First-principles data

| crystal | space group | method | result |
|---|---|---|---|
| orthorhombic MgAgAl | Imma | r²SCAN | avg. Bader charge (Mg) 1.56 e; avg. Bader charge (Ag) -1.72 e; avg. Bader charge (Al) 0.16 e |
| monoclinic KBaBiPoO$_6$ | P2$_1$/m | r²SCAN | avg. Bader charge (K) 0.86 e; avg. Bader charge (Ba) 1.61 e; avg. Bader charge (Bi) 2.13 e; avg. Bader charge (Po) 2.86 e; avg. Bader charge (O) -1.24 e |
| Y3Mg8 | R-3m | r²SCAN | avg. Bader charge (Y) 0.74 e; avg. Bader charge (Mg) -0.20 e |
| monoclinic Ba$_8$Pt$_4$Au | Cm | r²SCAN | avg. Bader charge (Ba) 1.04 e; avg. Bader charge (Pt) -1.81 e; avg. Bader charge (Au) -1.09 e |